Simulation summary

Formula	Symmetry	Functional	Remark	Result
Cs2LiSbBr6	Fm-3m	PBE0	-	volume of the unit cell (Z = 4) 1382 Å³
KNaCdTe2	P-1	GGA-PBE	-	unit cell volume 367.9 Å³; number of formula units Z 2
GaCu3	Pm-3m	LAK	-	unit cell volume 51.49 Å³; number of formula units Z 1
trigonal CdMgSTe	P3m1	r²SCAN	-	unit cell volume 116.4 Å³; number of formula units Z 1
rhombohedral Nb2CrFe3 intermetallic	R-3m	r²SCAN	-	conventional cell volume (hexagonal axes, 18 atoms) 244.4 Å³
hexagonal TiWC2 (titanium tungsten carbide)	P63/mmc	GGA-PBEsol	-	unit-cell volume (Z = 2) 79.52 Å³; volume per atom 9.940 Å³
Ca3B2N8	Cmmm	GGA-PBE	-	unit cell volume 438.1 Å³; number of formula units Z 2
In3P2Sb	Imm2	optB88-vdW	-	cell volume V (12 atoms) 359.2 Å³; volume per atom 29.93 Å³
tetragonal LaAlN2 (lanthanum aluminum nitride)	I-42d	r2SCAN+rVV10	-	cell volume V 223.4 Å³; number of formula units Z 4
cubic TiIrGe (titanium iridium germanide)	F-43m	GGA-PBEsol	-	volume of the conventional unit cell 204.9 Å³; number of atoms in the cell 12
tetragonal ScO2 (scandium oxide)	I41/amd	DFT-LDA	-	volume of the conventional unit cell 160.0 Å³; number of formula units Z 4; volume per atom 13.33 Å³
monoclinic HfMo2N3 (hafnium molybdenum nitride)	Cm	PET-MAD-S 1.6 (machine-learned potential)	-	cell volume V 257.4 Å³; number of formula units Z 4
tetragonal RbNi2P2 (rubidium nickel phosphide)	I4/mmm	r²SCAN	-	unit cell volume 196.4 Å³; number of atoms in the cell 10
Hf3TiFe8	R3m	GGA-PBEsol	doubtful	cell volume (hexagonal axes) 477.5 Å³; number of formula units Z 3
GdPdBi	F-43m	r²SCAN	-	unit cell volume 304.7 Å³; number of formula units Z 4
tetragonal Hf3ZrO8 (hafnium zirconium oxide)	P-4m2	SevenNet-0 (machine-learned potential)	-	unit cell volume 136.6 Å³; number of formula units Z 1
orthorhombic Ba2Mg2S3Se	Pmm2	r²SCAN	-	conventional cell volume 210.2 Å³; number of atoms in the cell 8
monoclinic AlBrTe	C2/m	r2SCAN+rVV10	-	unit cell volume (Z = 4) 398.0 Å³
monoclinic CsCdTlP2 (cesium cadmium thallium phosphide)	C2/m	GGA-PBEsol	-	volume of the unit cell 615.5 Å³; number of atoms in the cell 20
B-type Gd2O3	-	HSE	-	unit cell volume 434.4 Å³; number of formula units Z 6
hexagonal BCo6Ge2	P-62m	r²SCAN	doubtful	conventional cell volume (Z = 1) 96.24 Å³
orthorhombic LiBeN (lithium beryllium nitride)	Pnma	GGA-PBE	-	volume of the conventional unit cell (12 atoms) 80.64 Å³
cubic AlMo2Mn intermetallic	F-43m	GGA-PBEsol	not the ground state	unit cell volume (Z = 4) 224.2 Å³; volume per atom 14.01 Å³
orthorhombic BrCsF4	Immm	r²SCAN	-	cell volume (Z = 4) 471.8 Å³